Calculated properties

formula; symmetry; method; remark; result
BaMn2As2 (barium manganese arsenide); I4/mmm; r2SCAN; -; "volume of the conventional unit cell 233.7 Å³; number of formula units Z 2; volume per atom 23.37 Å³"
TiTaFeCo; F-43m; r2SCAN; -; "unit cell volume 221.2 Å³; number of atoms in the cell 16"
Sr2NiPt3Si4; P-4m2; r2SCAN+rVV10; -; volume of the unit cell (Z = 1) 177.2 Å³
Ga4SeS3; Cm; PBEsol+D3; -; "unit cell volume 349.0 Å³; number of formula units Z 2"
Y8Si5C; I-4; r2SCAN; -; unit cell volume (28 atoms) 652.7 Å³
Ge2InSbTe5; P-3m1; LDA; -; "unit cell volume 511.1 Å³; number of formula units Z 2"
ZrReS2Te2; P-6m2; rev-vdW-DF2; -; "unit cell volume 135.9 Å³; number of atoms in the cell 6"
PbSn4Te5; I4/mmm; PBE; -; "volume of the conventional unit cell (20 atoms) 679.3 Å³; volume per atom 33.97 Å³"
Pb3SiC2; P3m1; rev-vdW-DF2; -; unit cell volume (6 atoms) 124.4 Å³
Eu2GaAl; R3m; r2SCAN+D3(BJ); doubtful: it relaxed to a cell whose proportions differ from the given one's by over 8%; "unit cell volume (hexagonal axes) 350.7 Å³; number of formula units Z 3"
InAl6Sb3As4; C2/m; MACE-MPA-0 (machine-learned potential); -; "unit cell volume (28 atoms) 599.5 Å³; volume per atom 21.41 Å³"
Pb2GeS4; P2_1/m; MACE-MPA-0 (machine-learned potential); -; cell volume V (Z = 2) 366.7 Å³
ScRhSi; Pnma; r2SCAN; -; "unit-cell volume 190.9 Å³; number of formula units Z 4; volume per atom 15.91 Å³"
Rb2P3; Fmmm; r2SCAN+rVV10; -; unit cell volume (Z = 8) 1248 Å³
Li4Ag3; I4/mmm; PBEsol; doubtful: it relaxed to a cell whose proportions differ from the given one's by over 8%; "volume of the conventional unit cell (14 atoms) 214.9 Å³; volume per atom 15.35 Å³"
TiSb (titanium monoantimonide); Cmcm; r2SCAN; -; unit cell volume (24 atoms) 489.1 Å³